{"formula": "magnesium lanthanum silver phosphide MgLaAgP2", "sg": "P3m1", "xc": "PBEsol", "ΔEf [eV/atom]": -0.92}
{"formula": "strontium tin selenide SrSn3Se4", "sg": "Cmmm", "xc": "PBEsol", "ΔEf [eV/atom]": -0.83}
{"formula": "C3SSe3Y8", "sg": "R-3m", "xc": "r2SCAN", "ΔEf [eV/atom]": -1.44}
{"formula": "dolomite-type B2CaO6Sn", "xc": "HSE06", "ΔEf [eV/atom]": -2.50}
{"formula": "neodymium bismuth oxide Nd2BiO2", "sg": "I4/mmm", "xc": "SevenNet-0 (machine-learned potential)", "ΔEf [eV/atom]": -2.61}
{"formula": "barium rhodium palladium germanide Ba2RhPdGe", "sg": "P4/nmm", "xc": "r2SCAN", "ΔEf [eV/atom]": -0.65}
{"formula": "intermetallic Ti4Ru3Pd", "sg": "Pmmm", "xc": "r2SCAN", "ΔEf [eV/atom]": -0.71}
{"formula": "Br3ClSr2", "sg": "C2/m", "xc": "r²SCAN+rVV10", "ΔEf [eV/atom]": -2.52}
{"formula": "Au4BC", "sg": "P4/mmm", "xc": "vdW-DF-cx", "ΔEf [eV/atom]": 1.11}
{"formula": "rubidium sodium iron oxide Rb2NaFeO4", "sg": "C2", "xc": "r²SCAN+U", "ΔEf [eV/atom]": -1.48}
{"formula": "lithium tin bromide Li2SnBr4", "sg": "C2/m", "xc": "r²SCAN+rVV10", "ΔEf [eV/atom]": -1.30}
{"formula": "ZnH8C6O4", "sg": "P-1", "xc": "r²SCAN+rVV10", "ΔEf [eV/atom]": -0.61}
{"formula": "ZnAlSn", "sg": "P4/nmm", "xc": "r2SCAN", "ΔEf [eV/atom]": 0.14}
{"formula": "zirconium sulfide Zr5S2", "sg": "C2/c", "xc": "MACE-MPA-0 (machine-learned potential)", "remark": "doubtful: it relaxed to a cell whose proportions differ from the given one's by over 8%", "ΔEf [eV/atom]": -0.92}
{"formula": "CHf2Pb MAX phase", "xc": "r2SCAN", "ΔEf [eV/atom]": -0.72}
{"formula": "TcCo4Sn6", "sg": "I-42m", "xc": "r2SCAN", "ΔEf [eV/atom]": 0.21}
{"formula": "intermetallic Y3CuGa3Sn2", "sg": "P-62m", "xc": "r2SCAN", "ΔEf [eV/atom]": -0.61}
{"formula": "NbRhSn", "sg": "F-43m", "xc": "r²SCANh", "ΔEf [eV/atom]": -0.67}
{"formula": "intermetallic LaY4", "sg": "I4/m", "xc": "r²SCAN+D3(BJ)-ATM", "ΔEf [eV/atom]": 0.05}
{"formula": "magnesium cadmium zinc sulfide Mg2Cd5Zn2S9", "sg": "C2", "xc": "r²SCAN+rVV10", "ΔEf [eV/atom]": -1.01}
{"formula": "yttrium aluminum gallium nitride Y6AlGaN2", "sg": "Fm-3m", "xc": "vdW-DF3-opt2", "ΔEf [eV/atom]": -1.09}
{"formula": "RbAl(SeO4)2", "sg": "P-3m1", "xc": "r2SCAN", "ΔEf [eV/atom]": -1.44}
{"formula": "intermetallic Pd2AgZn", "sg": "P4/mmm", "xc": "r2SCAN", "ΔEf [eV/atom]": -0.38}
{"formula": "potassium calcium fluoride KCaF3", "sg": "Pnma", "xc": "r2SCAN", "ΔEf [eV/atom]": -3.73}
{"formula": "FMgSbSr", "sg": "P4/nmm", "xc": "r2SCAN", "ΔEf [eV/atom]": -2.15}
{"formula": "AmBrCl", "sg": "Pnma", "xc": "r²SCAN+rVV10", "ΔEf [eV/atom]": -2.38}
{"formula": "C10H10BiBr5N2", "sg": "P-1", "xc": "r²SCAN+rVV10", "ΔEf [eV/atom]": -0.23}
{"formula": "NaScAt4", "sg": "P2/m", "xc": "r²SCAN+rVV10", "ΔEf [eV/atom]": -1.16}
{"formula": "monoclinic AsGe", "xc": "rev-vdW-DF2", "ΔEf [eV/atom]": -0.04}
{"formula": "InLa3NiRh2Sn2", "sg": "Amm2", "xc": "r2SCAN", "ΔEf [eV/atom]": -0.81}
{"formula": "strontium gold germanide SrAu4Ge3", "sg": "P4/mmm", "xc": "r2SCAN", "ΔEf [eV/atom]": -0.29}
{"formula": "BaCu2(PO4)2", "sg": "P-1", "xc": "r²SCAN+U", "ΔEf [eV/atom]": -2.27}